Ga3O3(PO4) in R3m; BSE on r2SCAN; oxygen K-edge XANES linear dichroic signal: 0.50 Mb; E<sub>CBM</sub> − E<sub>peak</sub> for the first O K-edge XANES peak (BSE): -0.4 eV